Computed values

r2SCAN run on NaBe2(BO3)F2 (NBBF) (C2) finished: upper limit of the energy barrier to polarisation reversal = 219 meV/atom, upper bound on the polar well depth = 45.6 meV/atom, energy of the nonpolar reference structure relative to the polar phase = 138 meV/atom